Calculated properties

We ran DFT-r2SCAN on intermetallic Zr<sub>2</sub>Pt<sub>2</sub>GaBi (space group I-42d) (absolute temperature 300 K) and found that its median phonon mean free path for heat conduction is 100 nm, its v<sub>median</sub> of heat-carrying phonons is 2.2 km s⁻¹ and its τ<sub>median</sub> of heat-conducting phonons is 35 ps. When the barium scandium fluoride BaSc<sub>2</sub>F<sub>8</sub> (space group C2/m) (absolute temperature 300 K) is calculated with DFT-r2SCAN, the median phonon mean free path for heat conduction is 8.4 nm, the v<sub>median</sub> of heat-carrying phonons is 2.8 km s⁻¹ and the τ<sub>median</sub> of heat-conducting phonons is 3.0 ps.